Simulation summary

crystal & symmetry & case & functional & result \\
\hline
Sr₂ZnGa₃ & Fmmm, no. 69 & - & r2SCAN & energy above the convex hull 17 meV/atom; crystal binding energy relative to isolated atoms 2.76 eV atom⁻¹; D(E_F) 0.62 per eV per atom; unrenormalised electronic heat capacity coefficient 8.76 mJ/(mol K²); ρ 4.86 g/cm^3 \\
MgLu₃C & Pm3̄m, no. 221 & - & PET-OMAD-S (machine-learned potential) & lowest zone-center optical phonon frequency (negative if imaginary) 82.55 cm-1; average linear thermal expansion coefficient at 300 K 8.475 ppm/K; Grüneisen coefficient at a temperature of 300 K 1.136; C_p at 300 K 115.70 J/(mol K); entropy (298.15 K) 179.40 J/(mol K) \\
Hf8NiCo3 & P4/mmm & +2.25% biaxial strain in the (001) plane, other dimensions held & PBEsol+DMFT & electronic specific heat coefficient C_el/T 56.29 mJ/(mol K²) \\
CsEuAsS₃ & P2₁/c, no. 14 & - & r²SCAN+rVV10 & 50 K vibrational entropy 44.4 J/(mol K); 100 K vibrational entropy 101.4 J/(mol K); 200 K vibrational entropy 183.0 J/(mol K); 298 K vibrational entropy 237.6 J/(mol K); 600 K vibrational entropy 338.4 J/(mol K); 1000 K vibrational entropy 414.0 J/(mol K) \\